Simulation summary

| crystal | space group | case | theory | result |
|---|---|---|---|---|
| RaAl2Sb2O7 | R32 | 121Sb Mössbauer spectrum | DFT (r2SCAN) | Sb isomer shift relative to InSb -1.43 mm/s; nuclear quadrupole coupling constant of antimony 15.11 mm/s; principal EFG component V_zz at the Sb site -34.5 ×10²¹ V/m²; asymmetry parameter η of the Sb EFG tensor 0.00 |
| Nb₂TiSrN₅ | P4/nbm | - | DFT (r2SCAN) | enthalpy of formation -1.25 eV atom⁻¹ |